HSE06 + spin-orbit coupling gives conduction electrons in In₂Se₃ (space group P3̄m1, No. 164) a Seebeck coefficient S at T = 600 K and doping concentration 1e+18 cm⁻³ of -434 μV/K, a Seebeck coefficient S at T = 600 K and doping concentration 1e+19 cm⁻³ of -313 μV/K and a Seebeck coefficient S at T = 600 K and doping concentration 1e+20 cm⁻³ of -137 μV/K.

r2SCAN predicts that FeGaAl (space group Pmmm, No. 47) has a shear modulus of 71.9 GPa, a Young's modulus E of 177 GPa, a Poisson coefficient of 0.23, a ρ of 5.46 g/cm3, a bulk modulus of 108 GPa and a Ranganathan–Ostoja-Starzewski anisotropy index of 1.3.

r2SCAN gives NaLiS (space group P4/nmm, No. 129) a S-site field-gradient asymmetry parameter of 0.00, a S NQCC (absolute value) of 1.42 MHz and a S NQR frequency ν_NQR (highest line) of 0.711 MHz.

r2SCAN+rVV10 with HSE06 band edges predicts that S on the As site (S_As) in InAsS₄ (space group I4̄, No. 82) has a number of singly occupied orbitals in the +1 charge state of 0.00, a number of singly occupied orbitals in the 0 charge state of 1 and a number of singly occupied orbitals in the -1 charge state of 0.00.

PBEsol gives WCo₃Al₂ (space group P4/mmm, No. 123) (-0.75% biaxial strain in the (001) plane) a frequency of the lowest Γ-point optical mode (negative values denote imaginary frequencies) of 126.2 1/cm.

r2SCAN+rVV10 with HSE06 band edges predicts that P on the S site (P_S) in orthorhombic GeS (space group Pnma, No. 62) has a (0/-) defect level above the top of the valence band of 0.09 eV and a (0/-) defect level below the bottom of the conduction band of 1.60 eV.

r2SCAN+rVV10 predicts that I4/m Nb5Se4(110) on Ia-3 In2O3(110) (remark: this method failed a lab check: work of separation) has a W_sep of 1.24 J m-2.

r2SCAN gives Ni₆Pt₅Ga (space group Immm, No. 71) an EFG Vzz (Ga) of 5.17 ×10²¹ V/m², a Ga-site field-gradient asymmetry parameter of 0.14, a Ga NQCC (absolute value) of 21.4 MHz and a Ga NQR frequency ν_NQR (highest line) of 10.7 MHz.

r2SCAN predicts that HfNb₂As (space group Cmcm, No. 63) has a color coordinate L* of 77, a CIELAB a* of -1, a yellowness (b*) of 2 and a chroma in the CIE L*a*b* colour space of 2.

r2SCAN predicts that Li4(BH4)(NH2)3 (space group I213) has a B 2p electron count per atom (filled states) of 2.9, a VBM-referenced center of mass of the occupied B 2p partial DOS of -2.78 eV, a N 2p electron count per atom (filled states) of 4.6, a VBM-referenced center of mass of the occupied N 2p partial DOS of -2.37 eV, a H 1s electron count per atom (filled states) of 0.7 and a VBM-referenced center of mass of the occupied H 1s partial DOS of -4.41 eV.

r2SCAN+U predicts that K₄Np₃MoO₁₂ (space group C2/m, No. 12) has a mean atoms-in-molecules (AIM) charge on K of 0.85 e, a mean atoms-in-molecules (AIM) charge on Np of 2.78 e, a mean atoms-in-molecules (AIM) charge on Mo of 2.05 e and a mean atoms-in-molecules (AIM) charge on O of -1.15 e.

r2SCAN+U gives La2NiAlO6 (space group C2/m) a distance to the convex hull of 41 meV atom⁻¹ and a ρ of 6.80 g/cm3.

r2SCAN predicts that MgCu₅Al₇ (space group Imm2, No. 44) has an elastic stiffness constant C11 of 191 GPa, an elastic stiffness constant C12 of 76.6 GPa, an elastic stiffness constant C13 of 64.1 GPa, an elastic stiffness constant C22 of 186 GPa, an elastic stiffness constant C23 of 75.2 GPa and an elastic stiffness constant C33 of 210 GPa.

r2SCAN predicts that GdNbSiN₄ (space group Pnma, No. 62) has a computed band-gap energy of 1.6 eV.

r2SCAN predicts that Nb₃Sb (space group Pm3̄n, No. 223) has an average vacancy-set energy of 2.64 eV.

r2SCAN+rVV10 gives RbCaIBr₂ (space group P4mm, No. 99) a conduction-band effective mass of 0.39 m₀.

r2SCAN+U gives Na2MnOsO6 (space group I4/m) an EFG Vzz (Na) of -0.88 ×10²¹ V/m², a Na-site field-gradient asymmetry parameter of 0.00, a Na NQCC (absolute value) of 2.20 MHz, a Na NQR frequency ν_NQR (highest line) of 1.10 MHz and a Mn-site field-gradient asymmetry parameter of 0.00.

r2SCAN+rVV10 gives TiVAt₆ (space group P3̄1m, No. 162) a volume of 38 A^3/atom.

r2SCAN predicts that Zr₃TaC₄ (space group R3̄m, No. 166) has an incompressibility of 256 GPa.

r2SCAN gives Ba₂Pd₄InGe₃ (space group P4̄m2, No. 115) an elastic stiffness constant C11 of 117 GPa, an elastic stiffness constant C12 of 50.9 GPa, an elastic stiffness constant C13 of 71.1 GPa, an elastic stiffness constant C33 of 95.5 GPa, an elastic stiffness constant C44 of 31.8 GPa and an elastic stiffness constant C66 of 12.1 GPa.

HSE06 predicts that Sr₂Cu₇O₉ (space group P4₂/mmc, No. 131) has a magnetization M of 0.1 μB per atom.

r2SCAN predicts that Mg3Co2Ru (space group Fd-3m) has a magnetization M of 0.6 μB per atom.

r2SCAN gives Fe2TaSn (space group Fm-3m) a Sn 5p electron count per atom (filled states) of 3.1 and a normalized first moment of the occupied Sn 5p projected density of states about EF of -4.47 eV.

DD-r2SCANH with spin-orbit coupling gives layered perovskite Sr₂Nb₂O₇ (space group Cmc2₁, No. 36) an offset of the lowest direct gap above the band gap computed with DD-r²SCANH of 0.21 eV.

r2SCAN+D4 gives TiNbTe₄ (space group C2/m, No. 12) (no spin) a ΔHf of -0.7 eV per atom.

r2SCAN + spin-orbit coupling predicts that holes in BiTaO₄ (space group P1̄, No. 2) has a Seebeck coefficient S at T = 600 K and doping concentration 1e+18 cm⁻³ of 666 μV/K, a Seebeck coefficient S at T = 600 K and doping concentration 1e+19 cm⁻³ of 468 μV/K, a Seebeck coefficient S at T = 600 K and doping concentration 1e+20 cm⁻³ of 272 μV/K and a Seebeck coefficient S at T = 600 K and doping concentration 1e+21 cm⁻³ of 96 μV/K.

MACE-MPA-0 (machine-learned potential) gives CsLiOsO₄ (space group I4̄, No. 82) a GH of 8.83 GPa, an E_VRH of 23.55 GPa, a C11 of 43.86 GPa, a C12 of 7.09 GPa, a C13 of 17.96 GPa and a C33 of 38.46 GPa.

HSE06 predicts that Cs₃NaPu₂Br₉ (space group P3̄m1, No. 164) has a computed band gap in one spin channel of 5.54 eV.

r2SCAN predicts that a (0001) slab of ErAl₂Ge₂ (space group P3̄m1, No. 164) (terminated by Al over Ge) has a vacuum work function of 4.1 eV.

N12-SX gives Cs3Na3As2 (space group R-3m) a computed band-gap energy of 0.7 eV.

r2SCAN predicts that Cd₄Be₃Si₃O₁₂Se (space group P4̄3n, No. 218) has a ratio of bulk to shear moduli (K/G) of 2.79, a compressional wave velocity of 6.36 km s⁻¹, a shear-wave speed cs of 3.13 km s⁻¹, an average sound velocity of 3.52 km s⁻¹, a θ_Debye of 441 K and a κ_min of 1.2 W/mK.

r2SCAN gives Cs2CdP2O7 (space group Pnma) a ρ of 4.04 g/cm3.